Computed values

| formula | symmetry | functional | result |
|---|---|---|---|
| monoclinic SrZrSbAsO₈ | Cm, no. 8 | LDA | unit cell volume 350.7 Å³; number of formula units Z 2 |
| monoclinic uranyl sulfate | C2/c, no. 15 | r2SCAN+rVV10 | unit cell volume 486.4 Å³; number of formula units Z 4; volume per atom 15.20 Å³ |
| tetragonal NaYBi₆ | P4/mmm, no. 123 | PBEsol | unit cell volume (Z = 1) 231.9 Å³; volume per atom 28.98 Å³ |
| rhombohedral zinc germanium nitride | R3m, no. 160 | PBEsol | unit cell volume (hexagonal axes) 138.3 Å³; number of atoms in the cell 12; volume per atom 11.52 Å³ |
| orthorhombic silicon disulfide | Ibam, no. 72 | HSE06+D3 | unit cell volume (Z = 4) 313.4 Å³ |
| rhombohedral lanthanum oxyfluoride | R-3m, no. 166 | PET-OMat-S (machine-learned potential) | unit cell volume (hexagonal axes, Z = 6) 290.4 Å³ |
| monoclinic K₄NaLiB₂P₄ | Cm, no. 8 | PBEsol | unit cell volume 601.8 Å³; number of formula units Z 2 |
| monoclinic La₂AlGaO₆ | P2₁/c, no. 14 | MACE-MPA-0 (machine-learned potential) | unit cell volume 233.4 Å³; number of atoms in the cell 20; volume per atom 11.67 Å³ |
| orthorhombic Sc₂InN₃ | Cmcm, no. 63 | HSE06 | unit cell volume 281.3 Å³; number of atoms in the cell 24; volume per atom 11.72 Å³ |
| triclinic K₇Ba₈InNb₈S₃₂ | P1, no. 1 | HSEsol | unit cell volume 1594 Å³; number of atoms in the cell 56 |
| tetragonal ScAsTe | P4/nmm, no. 129 | r²SCAN | unit cell volume (6 atoms) 134.2 Å³; volume per atom 22.37 Å³ |
| CsAuH4 | I4/mcm | r2SCAN+rVV10 | unit cell volume (24 atoms) 445.4 Å³; volume per atom 18.56 Å³ |
| triclinic Li₂InAlSSe₃ | P1, no. 1 | PET-OMAD-S (machine-learned potential) | unit cell volume 187.3 Å³; number of formula units Z 1 |
| tetragonal CrPt₂Cd | P4/mmm, no. 123 | PBEsol | unit cell volume (4 atoms) 60.43 Å³ |
| orthorhombic SnSrHf₂O₆ | Amm2, no. 38 | vdW-DF | unit cell volume 296.5 Å³; number of formula units Z 2 |
| tetragonal SrAuAl₂Ge | I4mm, no. 107 | BEEF-vdW | unit cell volume 215.6 Å³; number of atoms in the cell 10 |
| tetragonal Ca₂SSe | P4/mmm, no. 123 | PET-OMat-S (machine-learned potential) | unit cell volume 99.88 Å³; number of formula units Z 1 |
| trigonal Ti₂WCN₂ | P3m1, no. 156 | PET-OMAD-S (machine-learned potential) | unit cell volume (Z = 1) 58.06 Å³; volume per atom 9.677 Å³ |
| orthorhombic tridymite (silica) | C222₁, no. 20 | Vashishta (force field) | unit cell volume (Z = 8) 344.8 Å³; volume per atom 14.37 Å³ |
| orthorhombic Sr₆RhPd | Amm2, no. 38 | r2SCAN+rVV10 | unit cell volume (Z = 2) 601.9 Å³; volume per atom 37.62 Å³ |
| monoclinic Rb₂TbScTe₄ | P2/m, no. 10 | r2SCAN+rVV10 | unit cell volume 282.3 Å³; number of atoms in the cell 8 |
| Ti3Hf2C2N3 | Imm2 | MACE-MPA-0 (machine-learned potential) | unit cell volume 214.8 Å³; number of formula units Z 2 |
| cubic CoMgAl₄O₈ | F-43m, no. 216 | PET-OMat-S (machine-learned potential) | unit cell volume (Z = 4) 546.4 Å³ |
| orthorhombic Fe₂PdNi₅ | Pmmm, no. 47 | EAM (force field) | unit cell volume 93.29 Å³; number of formula units Z 1 |
| tetragonal SrMgAg₅ | I-4m2, no. 119 | r²SCAN | unit cell volume 289.5 Å³; number of formula units Z 2; volume per atom 20.68 Å³ |
| monoclinic Sc₃Te₂Se₂ | C2/m, no. 12 | mBEEF | unit cell volume 363.2 Å³; number of atoms in the cell 14 |
| monoclinic Sc₂InGa₂N₅ | C2/m, no. 12 | PBEsol | unit cell volume 216.2 Å³; number of formula units Z 2; volume per atom 10.81 Å³ |
| Sr2MgBiO6 | Fm-3m | r²SCAN | unit cell volume 543.9 Å³; number of formula units Z 4 |
| cubic NaYCo₄O₈ | F-43m, no. 216 | CHGNet 0.3.0 (machine-learned potential) | unit cell volume 668.1 Å³; number of atoms in the cell 56; volume per atom 11.93 Å³ |
| orthorhombic ThTe₄ | I222, no. 23 | r2SCAN+rVV10 | unit cell volume 344.4 Å³; number of formula units Z 2 |
| La3RhC4 | C2/m | r2SCAN+rVV10 | unit cell volume (16 atoms) 281.9 Å³ |
| cubic sodium aluminum fluoride | Fm-3m, no. 225 | PET-OMat-S (machine-learned potential) | unit cell volume (Z = 4) 515.1 Å³ |